When the yttrium iron molybdenum oxide Y2FeMoO6 in #146 (start: HSE06) is calculated with G₀W₀@HSE06, the G₀W₀(HSE06) fundamental gap is 2.22 eV, the G0W0/HSE06 lowest spin-allowed direct bandgap is 2.26 eV, the splitting between majority- and minority-spin conduction band edges in HSE06-based G0W0 is 1.12 eV and the energy separation between spin-up and spin-down valence band maxima from one-shot GW on HSE06 is 2.29 eV.